When TiSiC2 (space group P63mc) is calculated with DFT-PBEsol (remark: doubtful), the static dielectric constant is 24.4. When hexagonal SrAu2Sn (space group No. 194) is calculated with DFT (r2SCAN), the interband ε2 (3 eV) is 9.8 and the interband ε2 (5 eV) is 4.4. We ran r2SCAN+rVV10 on rhombohedral KTbS2 (space group No. 166) and found that its distance to the next valence band is 0.00 eV. We ran DFT (r2SCAN) on tetragonal W5NiIr4 (space group No. 123) and found that its states at the Fermi level is 0.53 per eV per atom. We ran DFT (r2SCAN) on orthorhombic CrMn2B6 (space group No. 71) and found that its unscreened plasma energy of free electrons is 1.82 eV, its least unscreened plasma energy over polarisations is 1.50 eV, its sunlight absorbed by an opaque piece is 51 %, its daylight through a 10 nm film is 20 %, its width of hyperbolic range is 0.00 eV and its mean interband ε2 from 800 to 2500 nm is 16. When CaSb2F12 (space group P-1) is calculated with PET-MAD-S 1.6+D3(BJ) (machine-learned potential), the shear modulus (Hill average) is 10.14 GPa, the Young's modulus (Hill average) is 25.79 GPa and the Poisson's ratio (Hill average) is 0.272. We ran r2SCAN+rVV10 on monoclinic CrSbSe3 (space group No. 11) (T/K = 600) and found that its median free path (heat carriers) is 31 nm, its median speed (heat carriers) is 2.0 km/s and its median lifetime (heat carriers) is 13 ps. When rhombohedral NdCuO2 (space group No. 166) is calculated with DFT (r2SCAN), the mean electron effective mass is 0.65 electron masses. When monoclinic BaBi3 (space group No. 12) is calculated with r2SCAN+rVV10, the shear modulus is 17 GPa and the Young's modulus is 43 GPa. When Ni2GeSi (space group P21/m) (at 600 K) is calculated with DFT (r2SCAN), the median free path (heat carriers) is 13 nm, the median speed (heat carriers) is 3.2 km/s and the median lifetime (heat carriers) is 3.3 ps. We ran WC on La3ZnIn2 (space group P4/mmm) (+2.25% biaxial strain in the (001) plane) (remark: without LO-TO splitting) and found that its highest zone-center phonon frequency is 122 cm⁻¹. We ran DFT (LDA) on a free-standing 2D crystal of orthorhombic GeSSe (space group No. 25) (thickness of 2 layers) and found that its cleavage energy is 0.23 J/m². We ran r2SCAN+rVV10 with HSE06 band edges on an Er vacancy (V_Er) in orthorhombic CsErCdTe3 (space group No. 63) (remark: further charges may be stable; 4f levels left out) and found that its transition level above valence band (+1/-1) is 0.50 eV, its transition level below conduction band (+1/-1) is 1.69 eV, its transition level above valence band (-2/-3) is 1.11 eV and its transition level below conduction band (-2/-3) is 1.09 eV. We ran r2SCAN+rVV10 shifted to the HSE06 gap on rhombohedral RaSrSe2 (space group No. 166) and found that its refractive index at 589 nm (across c) is 2.29 and its refractive index at 589 nm (along c) is 2.30. When a substitutional Al impurity at the Zn site (Al_Zn) in hexagonal Cd2ZnS3 (space group No. 186) (1 out of 6) is calculated with DFT (r2SCAN), the calculated widest gap near the Fermi level is 1.502 eV and the calculated gap between filled and empty levels is 0.000 eV. When Na2GeBr4 (space group Cmmm) is calculated with DFT (r2SCAN), the density is 3.527 g/cm³, the mean distance to the nearest neighbour is 2.867 Å, the lattice constant a is 8.444 Å, the lattice constant b is 11.88 Å, the lattice constant c is 4.114 Å and the mean distance from the Ge site to its 6 nearest neighbours is 2.837 Å. When hole transport in trigonal Mg2SiO4 (space group No. 164) is calculated with HSE06 + SOC, the highest power factor over relaxation time (300 K) is 6.7 ×10¹⁰ W/(m K² s), the highest power factor over relaxation time (600 K) is 13 ×10¹⁰ W/(m K² s) and the highest power factor over relaxation time (900 K) is 15 ×10¹⁰ W/(m K² s). We ran optB88-vdW on PdCo3GeSi3 (space group R3) and found that its density of states within about 0.2 eV of the Fermi level is 0.453 states/eV per atom. When Mg3In13 (space group P4/mmm) is calculated with DFT (r2SCAN), the width of hyperbolic range is 0.00 eV and the mean interband ε2 from 800 to 2500 nm is 100. We ran DFT (r2SCAN) on Pt2Au2Zn3 (space group C2/m) and found that its states at Fermi level with spin-orbit coupling is 0.26 per eV per atom. When trigonal SrAl2Si2 (space group No. 164) is calculated with HSE06 + SOC, the undoped conductivity over relaxation time (300 K) is 8.5 ×10¹⁸ per Ω m s, the undoped conductivity over relaxation time (600 K) is 14 ×10¹⁸ per Ω m s and the undoped conductivity over relaxation time (900 K) is 20 ×10¹⁸ per Ω m s. When AgP3Se6 (space group C2) is calculated with HSE06 + SOC, the undoped conductivity over relaxation time (900 K) is 0.0011 ×10¹⁸ per Ω m s. When monoclinic La2Ir2Zn (space group No. 15) is calculated with DFT (r2SCAN), the nearest neighbours (Ir–Zn) is 2.62 Å and the nearest neighbours (La–Ir) is 2.94 Å. When monoclinic Tl2Cu5Cm3S8 (space group No. 8) is calculated with DFT (r2SCAN), the volume is 21.1 Å³ per atom.